First-principles data

Within r2SCAN linear response, K2Fe4O7 (P-31m) is found to have a magnon bandwidth from linear-response theory of 171 meV, a linear-response Curie–Weiss temperature Θ_CW of -1220 K and a spin-wave velocity (linear response) of 39.5 km/s.